First-principles data

Al2Sn2O7 (space group Fd-3m)
functional: r2SCAN
crystallographic density D_x: 6.10 g/cm^3
ΔE vs. competing phases: 294 meV atom⁻¹
cohesive energy of the solid: 5.28 eV per atom

DyCuPb (space group P63mc)
functional: r²SCAN+SOC
remark: The undoped crystal's own electrons and holes change the coefficient by 10 μV/K or more up to 10²⁰ per cm³ at 300 K, up to 10²⁰ at 600 K and up to 10²¹ at 900 K, and the second set's often at heavier doping and lower temperature too. Those values, of which some even have their sign reversed, hang on the overlap, and on giving electrons and holes the same relaxation time. r2SCAN can close a real gap. In the DFT code and without spin-orbit coupling, HSE06 gives these bands no gap
σ/τ at zero doping and T = 300 K: 72 ×10¹⁸ per Ω m s
σ/τ at zero doping and T = 600 K: 72 ×10¹⁸ per Ω m s
σ/τ at zero doping and T = 900 K: 73 ×10¹⁸ per Ω m s

ordered Mg0.5Zn0.5O (space group R3m)
functional: PET-OMAD-S (machine-learned potential)
average volume per atom: 11.9 Å³ per atom

La5GaTe4 (space group I4/m)
functional: r²SCAN+rVV10
shear elastic modulus: 30.2 GPa
Young's modulus: 77.0 GPa
Poisson coefficient: 0.28
crystallographic density D_x: 6.33 g/cm^3
bulk modulus: 57.1 GPa
universal anisotropy index (5G_V/G_R + K_V/K_R − 6): 2.5